Computed values

| Compound | Symmetry | Theory | Result |
|---|---|---|---|
| TaIr2Ga | P4/mmm | PET-OMat-S (machine-learned potential) | cell volume V 60.64 Å³; number of formula units Z 1 |
| tetragonal perovskite BaTiO3 | - | DFT (PBE) | cell volume V 67.23 Å³; number of formula units Z 1 |
| SbGaCl6 | R-3, rhombohedral | SevenNet-0 (machine-learned potential) | cell volume V (hexagonal axes) 641.4 Å³; number of atoms in the cell 24 |
| Cu3AuN | Pm-3m | DFT (r2SCAN) | cell volume V 59.92 Å³; number of formula units Z 1 |
| zinc-blende GaP | - | PBE+D3(BJ) | cell volume V 164.3 Å³; number of formula units Z 4 |
| Y5AsP3 | Cmcm, orthorhombic | hybrid DFT (HSE06) | cell volume V 866.5 Å³; number of atoms in the cell 36; volume per atom 24.07 Å³ |
| eta-Hf3N2 | R-3m, rhombohedral | DFT (r2SCAN) | cell volume V (hexagonal axes, Z = 3) 207.3 Å³ |
| TlCoTiS3 | P21/m, monoclinic | DFT (r2SCAN) | cell volume V 248.8 Å³; number of atoms in the cell 12 |
| AgAlTe2 | I-42d, tetragonal | mBEEF | cell volume V 487.8 Å³; number of formula units Z 4 |
| Sr4Y4Mn2Fe3Zr3O24 | Cc, monoclinic | hybrid DFT (HSE06) | cell volume V (160 atoms) 1944 Å³ |
| ReOs2GaGe4 | Pnn2 | DFT (r2SCAN) | cell volume V (32 atoms) 485.8 Å³ |
| Fe2BrF5 | P4/nbm, tetragonal | r²SCAN+rVV10 | cell volume V 250.4 Å³; number of formula units Z 2 |
| ScTiNi4AlGa | Imm2, orthorhombic | DFT (PBEsol) | cell volume V 431.7 Å³; number of formula units Z 4 |
| LiCd2GaTe4 | I-42m, tetragonal | DFT (PBEsol) | cell volume V (16 atoms) 507.6 Å³; volume per atom 31.73 Å³ |
| Ti2CuSb3 | P-4m2 | DFT (r2SCAN) | cell volume V 118.5 Å³; number of formula units Z 1 |
| Al7P2As3Sb2 | R3m, rhombohedral | DFT (r2SCAN) | cell volume V (hexagonal axes, Z = 3) 1006 Å³ |
| Cs2Ag3I7 | Pm, monoclinic | r²SCAN+rVV10 | cell volume V (Z = 1) 486.1 Å³ |
| Zn2SiGeN4 | Pc, monoclinic | PBE+D3(BJ) | cell volume V 175.5 Å³; number of formula units Z 2 |
| Ti2AsTe2 | R-3m, rhombohedral | DFT (r2SCAN) | cell volume V (hexagonal axes) 358.9 Å³; number of atoms in the cell 15; volume per atom 23.93 Å³ |
| TaS2 | R-3m, rhombohedral | DFT (LDA) | cell volume V (hexagonal axes) 165.3 Å³; number of formula units Z 3; volume per atom 18.37 Å³ |
| AgAlSeTe | I212121 | DFT (PBEsol) | cell volume V 430.0 Å³; number of formula units Z 4 |
| Hf4Cr2IrRh | P4/mmm, tetragonal | SevenNet-l3i5 (machine-learned potential) | cell volume V 136.8 Å³; number of formula units Z 1 |
| MgLaCdIn | F-43m | DFT (PBEsol) | cell volume V 403.1 Å³; number of atoms in the cell 16 |
| Sr2Pt2I | P63/mmc, hexagonal | r²SCAN+rVV10 | cell volume V (10 atoms) 301.2 Å³ |
| Zr2ZnN | P63/mmc, hexagonal | r²SCAN+rVV10 | cell volume V 129.2 Å³; number of atoms in the cell 8; volume per atom 16.15 Å³ |
| BaPdLiIn | R3m | DFT (PBEsol) | cell volume V (hexagonal axes) 317.9 Å³; number of atoms in the cell 12 |
| spinel Ge2SiN4 | - | DFT (PBEsol) | cell volume V (56 atoms) 528.9 Å³ |
| alpha-Sn | Fd-3m | DFT (PBEsol) | cell volume V (8 atoms) 277.5 Å³ |
| CSi3 | P3m1, trigonal | PET-MAD-S 1.6 (machine-learned potential) | cell volume V (Z = 2) 116.8 Å³ |
| La6AgAu3 | Amm2, orthorhombic | MACE-MPA-0 (machine-learned potential) | cell volume V 583.5 Å³; number of atoms in the cell 20 |
| LiCuZr4Sb6 | I-42m, tetragonal | SCAN | cell volume V (24 atoms) 531.3 Å³ |
| Y2Ge3N4O3 | P-421m, tetragonal | DFT (PBEsol) | cell volume V (24 atoms) 309.3 Å³; volume per atom 12.89 Å³ |